DFT results

Formula & Symmetry & Case & Method & Remark & Result \\
\hline
Na6BeS4 & P63mc & - & r2SCAN & - & computed band gap 3.00 eV \\
Zr$_2$Rh/AlGaN$_2$(0001) interface & - & - & r2SCAN with HSE06 band edges & this method failed its lab check & n-type Schottky barrier 1.08 eV; p-type Schottky barrier 3.11 eV \\
monoclinic Y$_6$RhP$_2$Se$_3$ & C2/m, #12 & - & r2SCAN & - & real part of the dielectric function at 633 nm 7.3; absorptive part ε$_2$ of the complex permittivity for 633 nm light 5.4 \\
tetragonal CrIrAl$_5$ & P4/mmm, #123 & - & r2SCAN & - & intraband plasma frequency 4.79 eV; rms band velocity at the Fermi level 6.01 ×10⁵ m/s; ρ·λ 14.4 ×10⁻¹⁶ Ω m²; lowest plasma frequency ω$_p$ 3.79 eV; largest principal value of ω$_p$ 5.22 eV; resistivity × MFP along the best axis 12.3 ×10⁻¹⁶ Ω m² \\
wurtz-kesterite Cu$_2$ZnSiS$_4$ & - & holes & HSE06 + SOC & - & peak relaxation-time-normalized power factor at 300 K 11 ×10¹⁰ W/(m K² s); peak relaxation-time-normalized power factor at 600 K 28 ×10¹⁰ W/(m K² s); peak relaxation-time-normalized power factor at 900 K 41 ×10¹⁰ W/(m K² s) \\
tetragonal La$_2$Cu$_3$InSn$_4$ & P$\bar{4}$m2, #115 & - & r2SCAN & - & formation energy -0.46 eV/atom \\
tetragonal TiIn & P4/mmm, #123 & on the lattice of TiAl & PBEsol & - & phonon-limited in-plane resistivity ρ$_{ab}$ at 300 K 8.263 μΩ-cm; 300 K lattice-scattering resistivity along c 21.48 μΩ-cm; electron-phonon coupling strength λ 0.210; conduction-electron mean free path at 300 K 10.99 nm \\
orthorhombic Ba$_2$Lu$_2$O$_5$ & Ima2, #46 & - & r2SCAN & - & Fröhlich polaron constant α of conduction electrons 2.42; electron-polaron binding energy E$_b$ 131 meV; electron polaron effective mass 0.87 m_e; Fröhlich electron-phonon coupling parameter for holes 3.76; binding energy of the hole polaron 211 meV; effective LO phonon energy ħω_LO 52 meV \\
MnPd4Zn5 & P4/mmm & - & r2SCAN & - & Mn 3d electron count per atom (filled states) 5.7; occupied Mn 3d band centre relative to E$_F$ -3.29 eV; Pd 4d electron count per atom (filled states) 9.6; occupied Pd 4d band centre relative to E$_F$ -3.32 eV; Zn 3d electron count per atom (filled states) 10; occupied Zn 3d band centre relative to E$_F$ -7.50 eV \\
rhombohedral VCo$_4$Ge$_2$ & R$\bar{3}$m, #166 & - & r2SCAN & - & computed band gap 0.00 eV \\
trigonal Ag$_7$Au$_3$Sn & P3m1, #156 & - & r2SCAN & - & Ag–Ag nearest-neighbor distance 2.85 angstrom; nearest-neighbour Ag–Au distance 2.86 angstrom; nearest-neighbour Au–Sn distance 2.87 angstrom \\
monoclinic Sr$_2$MgGa$_3$ & Cm, #8 & - & r2SCAN & - & formation energy -0.44 eV/atom \\
monoclinic TiSi$_2$O$_6$ & C2/c, #15 & Vac$_{Ti}$ defect & r2SCAN with HSE06 band edges & further charges may be stable & 300 K emission peak width (FWHM) for capture of a VBM hole by the -2 charge state 0.85 eV \\
C15 TaV$_2$ & - & Ta 4f core level, reference: tantalum, in space group 229 & r2SCAN & - & core-electron binding energy (CEBE) measured from the Fermi level 21.76 eV; chemical shift of the core level 0.16 eV; initial-state shift 0.05 eV; final-state contribution to the core-level shift 0.11 eV \\
Pt2B & Fddd & neutral H interstitial, 24-atom cell, B-rich & LAK & doubtful: it includes the strain energy of another functional's geometry & defect formation enthalpy ΔH$_f$ 0.78 eV \\
NaPuWMoO8 & I-4 & - & r2SCAN+U & - & formation energy -2.53 eV/atom \\